formula, space group, functional, remark, result
Al2 As1 Sb1, P-4m2, DFT (PBEsol), doubtful, conventional cell volume 104.0 Å³; number of formula units Z 1; volume per atom 26.01 Å³
F6 Rb2 Zr1, Fm-3m, r2SCAN meta-GGA, -, cell volume 678.4 Å³; number of atoms in the cell 36
O5 Sc2 Zn2, P6_3/mmc, r2SCAN meta-GGA, -, unit cell volume 218.7 Å³; number of formula units Z 2; volume per atom 12.15 Å³
LiCdWF8, I-4, r²SCAN+U, -, unit cell volume 262.7 Å³; number of formula units Z 2
Ag2 As1 Se3, Imm2, PET-OMAD-S (machine-learned potential), -, volume of the conventional unit cell (12 atoms) 297.5 Å³
Ga3As2Bi, I-4m2, r2SCAN meta-GGA, -, conventional cell volume 307.8 Å³; number of atoms in the cell 12
Hg2 Na1, P6/mmm, DFT (PBE), -, conventional cell volume 78.20 Å³; number of atoms in the cell 3
Co3 Ni2 Pt1, C2/m, r2SCAN meta-GGA, -, cell volume V 138.5 Å³; number of atoms in the cell 12; volume per atom 11.54 Å³
Ga1 Ge1 O5 V1, Pnma, r2SCAN meta-GGA, -, unit-cell volume 389.4 Å³; number of formula units Z 4; volume per atom 12.17 Å³
As4 S1 Sc5, I4/m, PET-OMat-S (machine-learned potential), -, conventional cell volume (Z = 2) 402.4 Å³
Al3 In1 O8 Zn2, R-3m, SevenNet-0 (machine-learned potential), -, "unit cell volume (hexagonal axes, 42 atoms) 446.4 Å³"
In5GaAs3Sb3, Pmm2, DFT (PBEsol), -, volume of the conventional unit cell (12 atoms) 364.4 Å³
PtIn2Te5, R-3m, r²SCAN+rVV10, -, "unit cell volume (hexagonal axes, Z = 3) 675.6 Å³"
B2 Ba2 Ca1 O6, C2/m, DFT (PBEsol), -, unit cell volume 299.9 Å³; number of atoms in the cell 22; volume per atom 13.63 Å³
Fe4 Ni1, Fmmm, MACE-MPA-0 (machine-learned potential), -, unit-cell volume (Z = 4) 236.4 Å³
Ge1 Mn2 Ni1, I4/mmm, r2SCAN meta-GGA, -, volume of the conventional unit cell 105.4 Å³; number of formula units Z 2; volume per atom 13.17 Å³
2H-GaP, -, WC, -, volume of the unit cell 82.36 Å³; number of formula units Z 2; volume per atom 20.59 Å³
Al1 Br6 Fe1, Cm, r²SCAN+U+rVV10, -, volume of the unit cell (Z = 2) 540.6 Å³; volume per atom 33.79 Å³
Ga2ZnGeN4, I-4, DFT-LDA, -, cell volume (16 atoms) 177.1 Å³
Co1 Fe1 Mn1 Ni1, P3m1, DFT (PBEsol), -, conventional cell volume 40.71 Å³; number of formula units Z 1; volume per atom 10.18 Å³
Bi2 Hg1 O4, C2/m, MACE-MPA-0 (machine-learned potential), -, conventional cell volume 281.1 Å³; number of atoms in the cell 14; volume per atom 20.08 Å³
Al1 As1 In1 P1, P-4m2, r²SCAN+D3(BJ), -, conventional cell volume 190.7 Å³; number of atoms in the cell 8
O8 Ti3 V1, Cmmm, DFT (PBEsol), -, unit-cell volume (24 atoms) 244.5 Å³
Au1 Li1 O8 Re2, I-4, DFT (PBEsol), -, cell volume V 315.6 Å³; number of atoms in the cell 24